Simulation summary

r²SCAN predicts that Y6CuAu5 (space group Cmmm) has a lightness in the CIE L*a*b* color space of 68, a redness (a*) of 8, a CIELAB b* (+ yellow, − blue) of 8 and a chroma C* of 12.